Computed values

Calculations on a Li-for-Ca substitution in Bi$_{2}$Ca$_{2}$Se$_{5}$ (No. 164) (growth conditions giving the lowest defect formation energy) with r2SCAN+rVV10 with HSE06 band edges yield a formation energy with Fermi level in mid gap of -0.21 eV. With r2SCAN+rVV10 with HSE06 band edges, we obtain for N on P's site in GeP2 (Pbam) (site 4h at 0.05 0.9 0.5, in the growth that favours it most) a formation energy with Fermi level in mid gap of 1.38 eV. With r2SCAN with HSE06 band edges, we obtain for a Ba-for-K substitution in KSi$_{2}$P$_{3}$ (No. 15) (8f (0.17, 0.44, 0.43), growth conditions giving the lowest defect formation energy) (remark: further charges may be stable) a formation energy with Fermi level in mid gap of -0.43 eV. With r2SCAN with HSE06 band edges, we obtain for a Bi antisite on the N site in antiperovskite BiCa$_{3}$N (growth conditions giving the lowest defect formation energy) a formation energy with Fermi level in mid gap of 4.14 eV. Calculations on a Li-for-Sr substitution in AgSrP (No. 194) (growth conditions giving the lowest defect formation energy) with r2SCAN with HSE06 band edges yield a formation energy with Fermi level in mid gap of 0.18 eV. With r2SCAN with HSE06 band edges, we obtain for a Zr-for-Lu substitution in BiLuO$_{3}$ (No. 15) (growth environment most conducive to this defect, lattice site 4c (0.25, 0.25, 0)) a formation energy with Fermi level in mid gap of -0.19 eV. With r2SCAN+rVV10 with HSE06 band edges, we obtain for a Li-for-Ca substitution in Sn$_{2}$Ca$_{5}$As$_{6}$ (No. 55) (4g site at (0.12, 0.24, 0), under growth conditions most favorable to the defect) a formation energy with Fermi level in mid gap of 0.23 eV. With r2SCAN with HSE06 band edges, we obtain for interstitial O in Ca(OH)Cl (P63mc) (in the growth that favours it most) (remark: further charges may be stable) a formation energy with Fermi level in mid gap of 2.21 eV. With r2SCAN with HSE06 band edges, we obtain for Al on Si's site in Cu2HgSiS4 (Pmn21) (in the growth that favours it most) a formation energy with Fermi level in mid gap of 0.35 eV. Calculations on Zr on Y's site in YOF (P21/c) (in the growth that favours it most) with r2SCAN with HSE06 band edges yield a formation energy with Fermi level in mid gap of -0.71 eV. Calculations on a Mn-for-B substitution in h-BN (No. 194) (growth conditions giving the lowest defect formation energy) with r2SCAN+rVV10 with HSE06 band edges yield a formation energy with Fermi level in mid gap of 3.88 eV. With r2SCAN with HSE06 band edges, we obtain for C on Ge's site in Ca2Ge (Fm-3m) (in the growth that favours it most) a formation energy with Fermi level in mid gap of 2.04 eV. With r2SCAN with HSE06 band edges, we obtain for a S-for-N substitution in K$_{3}$P$_{6}$N$_{11}$ (No. 213) (Wyckoff 12d, x = 0.12, y = 0.2, z = 0.45, at equilibrium with the competing phases the host would decompose into) a formation energy with Fermi level in mid gap of 2.53 eV. With r2SCAN with HSE06 band edges, we obtain for a Li-for-Mg substitution in chalcopyrite SnMgP$_{2}$ (growth conditions giving the lowest defect formation energy) a formation energy with Fermi level in mid gap of 0.77 eV. Calculations on a N-site vacancy in Ba$_{3}$P$_{6}$O$_{6}$N$_{8}$ (No. 147) (Wyckoff 6g, x = 0.02, y = 0.33, z = 0.4, equilibrium with the decomposition phases) with r2SCAN with HSE06 band edges (remark: further charges may be stable) yield a formation energy with Fermi level in mid gap of 2.38 eV. With r2SCAN with HSE06 band edges, we obtain for a Mg-for-Ga substitution in Ga$_{2}$ZnSe$_{4}$ (No. 111) (growth conditions giving the lowest defect formation energy) (remark: further charges may be stable) a formation energy with Fermi level in mid gap of 0.44 eV. Calculations on a Sb-for-Se substitution in monoclinic InSe (growth conditions giving the lowest defect formation energy) with r2SCAN+rVV10 with HSE06 band edges (remark: further charges may be stable) yield a formation energy with Fermi level in mid gap of 0.91 eV. With r2SCAN with HSE06 band edges, we obtain for a Ga-for-Ti substitution in TiLiF$_{5}$ (No. 15) (growth conditions giving the lowest defect formation energy) (remark: further charges may be stable) a formation energy with Fermi level in mid gap of 0.74 eV. Calculations on H at an interstitial site in BaGeTeO$_{6}$ (No. 188) (growth conditions giving the lowest defect formation energy) with r2SCAN with HSE06 band edges (remark: further charges may be stable) yield a formation energy with Fermi level in mid gap of 0.48 eV. Calculations on a Zr-for-Y substitution in YAB (YAl$_{3}$B$_{4}$O$_{12}$) (growth conditions giving the lowest defect formation energy) with r2SCAN with HSE06 band edges yield a formation energy with Fermi level in mid gap of 0.46 eV. Calculations on a N-for-S substitution in 4H-SnS$_{2}$ (2b site (1/3, 2/3, 0.38), under the growth conditions most favorable for the defect) with r2SCAN+rVV10 with HSE06 band edges yield a formation energy with Fermi level in mid gap of 3.20 eV. With r2SCAN with HSE06 band edges, we obtain for a Co-for-Zr substitution in ZrY$_{2}$CaO$_{6}$ (No. 146) (growth conditions giving the lowest defect formation energy) (remark: further charges may be stable) a formation energy with Fermi level in mid gap of 0.99 eV. With r2SCAN+rVV10 with HSE06 band edges, we obtain for F on Te's site in Au3NbTe4 (P-43m) (in the growth that favours it most) a formation energy with Fermi level in mid gap of 2.39 eV. With r2SCAN with HSE06 band edges, we obtain for V on Mg's site in rock-salt MgS (Fm-3m) (in the growth that favours it most) a formation energy with Fermi level in mid gap of 0.29 eV.